First-principles data

formula & functional & remark & valence offset (film less substrate) [eV] & conduction offset (film less substrate) [eV] \\
\hline
I-42d AgInS2(103) on I-42d AgGaS2(103) & r2SCAN+rVV10 with dielectric-dependent hybrid r2SCAN band edges & not checked against measurements & 0.07 & -0.82 \\
BeS(110) (F$\bar{4}$3m) with a CdS(11$\bar{2}$0) (P6$_3$mc) overlayer & r2SCAN+rVV10 with HSE06 band edges & - & 0.0737 & -1.81 \\